Q: What does r2SCAN give for tetragonal CaRu₄B₄ in P4₂/nmc?
A: The number of electrons in occupied 4d states per Ru atom is 7.3, the occupied Ru 4d band center relative to the Fermi level is -2.82 eV, the number of electrons in occupied 2p states per B atom is 2.4 and the occupied B 2p band center relative to the Fermi level is -4.11 eV.

Task: estimate the r2SCAN+U result for monoclinic BaCa₂VF₈ in P2/m.
Answer: Curie temperature (Tc) 0.12 K, magnetic transition temperature (MFA) 0.81 K, Weiss temperature θ_W 0.81 K and energy span of the magnon dispersion 0.28 meV

Task: estimate the r2SCAN result for cubic Ta₄C₃N in Pm3̄m.
Answer: unscreened Drude plasma energy 8.56 eV, negative of the ratio of the real to the imaginary part of the permittivity at 633 nm 2.3, solar absorptance of an opaque sample 22 %, light transmittance τ_v of a 10 nm layer 44 % and mean imaginary dielectric constant ε₂ due to interband transitions at wavelengths of 800 to 2500 nm 26

Q: What does r2SCAN give for orthorhombic SrPdCu₂Ga in Imm2?
A: The modulus of rigidity is 16.6 GPa, the elastic modulus is 46.4 GPa, the Poisson ratio is 0.40, the theoretical density is 6.94 g/cm3, the hydrostatic bulk modulus is 78.0 GPa and the universal elastic anisotropy index is 0.96.

Q: What does r2SCAN give for orthorhombic SiO₂ in Ibam?
A: The magnetization M is 0.00 μ_B/atom.

Task: estimate the r2SCAN result for orthorhombic Nb₃B₃C in Cmcm.
Answer: elastic tensor component C11 509 GPa, elastic tensor component C12 169 GPa, elastic tensor component C13 170 GPa, elastic tensor component C22 553 GPa, elastic tensor component C23 135 GPa and elastic tensor component C33 577 GPa

Task: estimate the r2SCAN+rVV10 result for tetragonal Zn₂SnSe₄ in I4̄2m.
Answer: splitting of the top two valence bands 0.00 eV

Task: estimate the r2SCAN result for tetragonal FePt₄CuGa₂ in P4/mmm.
Answer: magnetization M 0.44 μ_B/atom

Q: What does HSE06 give for a germanium-site vacancy (VGe) in alpha-quartz GeO₂ in P3₁21 (remark: v_Ge can rearrange into a lower defect)?
A: The total spin moment for q = 0 is 0 Bohr magnetons and the total spin moment for q = -2 is 0 Bohr magnetons.

Task: estimate the r2SCAN+rVV10 result for monolayer Bi₂Te₃ in contact with W (100) (remark: the sheet didn't stay whole).
Answer: ideal work of separation (unrelaxed) 4.01 J/m², vertical distance between the monolayer and the surface 1.86 angstrom, contact work function 4.20 eV and vacuum level shift on adding the 2D layer 0.234 eV

Task: estimate the r2SCAN result for Sc4Ag2GaAl in R-3m.
Answer: EFG tensor eigenvalue V_zz for Al -0.16 ×10²¹ V/m², EFG asymmetry parameter η at the Al site 0.00, magnitude of the Al quadrupole coupling constant 0.567 MHz and highest NQR transition frequency for Al 0.170 MHz

Q: What does r2SCAN+rVV10 give for monoclinic C₆H₆ClNO₂ in P2₁/m?
A: The magnitude of the Cl quadrupole coupling constant is 8.90 MHz and the highest NQR transition frequency for Cl is 4.83 MHz.

Q: What does r2SCAN, with PBEsol+U's ε∞ give for rhombohedral ScNb₃O₆ in R3̄?
A: The highest phonon frequency at Γ with the non-analytical term correction is 766 1/cm.

Task: estimate the MACE-MPA-0 (machine-learned potential) result for tetragonal Ca₃Hf₂Te₇ in I4/mmm.
Answer: mean atomic volume 34.2 Å³/atom

Task: estimate the r2SCAN+rVV10 result for monoclinic C₁₂H₈CuN₂O₄ in Cc.
Answer: energy above the hull (EAH) 248 meV per atom, cohesive energy per atom 5.31 eV/atom and theoretical density 1.56 g/cm3

Q: What does r2SCAN give for Y2GaP in Cmcm?
A: The mean atomic volume is 23.6 Å³/atom.